Computed values

AlBiGe$_{2}$ in I-42d | r2SCAN+rVV10, harmonic | upper edge divided by lower edge of the lowest-frequency gap in the r2SCAN phonon spectrum (set to 1 without a gap): 1.45 | zero-point vibrational energy (ZPVE) from the r2SCAN meta-GGA: 32.2 meV per atom | r2SCAN vibrational entropy at 298 K: 144.4 J/(mol K)
CdSSn in P2$_{1}$/m | r2SCAN+rVV10, harmonic | upper edge divided by lower edge of the lowest-frequency gap in the r2SCAN phonon spectrum (set to 1 without a gap): 1.1 | zero-point vibrational energy (ZPVE) from the r2SCAN meta-GGA: 21.0 meV per atom | r2SCAN vibrational entropy at 298 K: 138.6 J/(mol K)